r2SCAN predicts that Y₂Po₃O₉ in C2, #5 has a unit-cell volume of 410.5 Å³ and a number of atoms in the cell of 28.
r²SCAN+rVV10 predicts that TlIn₂GaCl₆ in R3, #146 has a unit cell volume (hexagonal axes, 30 atoms) of 875.4 Å³ and a volume per atom of 29.18 Å³.